r2SCAN+rVV10 with HSE06 band edges predicts that R32 Ni3Se2(01-12) on I-42d CdGeAs2(101) (remark: this method failed a lab check: a barrier's change between two metals on one substrate) has an n-type Schottky barrier height of 0.17 eV and a p-type Schottky barrier height of 0.28 eV.
r2SCAN+rVV10 with HSE06 band edges gives WSi2(001) (I4/mmm) deposited on GeTe(100) (Fm-3m) (remark: this method failed a lab check: a barrier's change between two metals on one substrate) an n-type Schottky barrier height of 0.33 eV and a p-type Schottky barrier height of -0.04 eV.
r2SCAN+rVV10 with HSE06 band edges gives TbTe(100) (Fm-3m) deposited on La2SiO5(010) (P2_1/c) (remark: this method failed a lab check: a barrier's change between two metals on one substrate; 4f levels left out) an n-type Schottky barrier height of 1.04 eV and a p-type Schottky barrier height of 5.20 eV.
r2SCAN+rVV10 with HSE06 band edges predicts that HfW2(111) (Fd-3m) deposited on MnPS3(001) (C2/m) (remark: this method failed a lab check: a barrier's change between two metals on one substrate) has an n-type Schottky barrier height of 1.79 eV and a p-type Schottky barrier height of 1.19 eV.
r2SCAN with hybrid band edges gives amorphous Sc0.7Zn0.3O1.35 on monolayer WS2 (remark: a learned potential made the glass; this method failed its lab check) a conduction band offset of the insulator with respect to the semiconductor of 2.009 eV and a valence band offset of the semiconductor with respect to the insulator of 1.124 eV.
r2SCAN+rVV10 with HSE06 band edges gives Au(111) (Fm-3m) deposited on CdSe(0001)A (P6_3mc) (remark: this method failed a lab check: a barrier's change between two metals on one substrate) an n-type Schottky barrier height of 0.502 eV and a p-type Schottky barrier height of 0.955 eV. In experiments on Au on CdSe, the Schottky barrier for electrons is 0.49 eV (298 K, vacuum-cleaved surface, photoresponse).
r2SCAN with HSE06 band edges gives an Au contact on Si(111) an n-type Schottky barrier height of 0.796 eV and a p-type Schottky barrier height of 0.323 eV. Experimentally, Au on Si has a Schottky barrier for electrons of 0.8 eV ((111) face, ideality factor 1.20) and a Schottky barrier for holes of 0.34 eV (300 K).
r2SCAN+rVV10 with HSE06 band edges predicts that Pm-3m Ti3InN(111) on P312 SrGeTeO6(0001) (remark: this method failed a lab check: a barrier's change between two metals on one substrate) has an n-type Schottky barrier height of 2.92 eV and a p-type Schottky barrier height of 2.32 eV.
r2SCAN+rVV10 with HSE06 band edges predicts that Fe(100) (Im-3m) deposited on CoAsS(010) (Pca2_1) (remark: this method failed a lab check: a barrier's change between two metals on one substrate) has an n-type Schottky barrier height of 0.68 eV and a p-type Schottky barrier height of 1.10 eV.
r2SCAN+rVV10 with HSE06 band edges gives Ag(100) (Fm-3m) deposited on RbLaSe2(10-14) (R-3m), fit 2 (remark: this method failed a lab check: a barrier's change between two metals on one substrate) an n-type Schottky barrier height of 0.720 eV and a p-type Schottky barrier height of 2.15 eV.
r2SCAN with HSE06 band edges predicts that a Sc contact on Cd2SeTe(001) (remark: this method failed a lab check: a barrier's change between two contacts on one III–V crystal; this method failed a lab check: a barrier's change between two nitrides or other such compounds on Si or Ge) has an n-type Schottky barrier height of -0.37 eV and a p-type Schottky barrier height of 1.47 eV.
r2SCAN+rVV10 with HSE06 band edges gives Pnma Pd3B(110) on R-3m B(01-12) (remark: this method failed a lab check: a barrier's change between two metals on one substrate) an n-type Schottky barrier height of 1.60 eV and a p-type Schottky barrier height of 0.46 eV.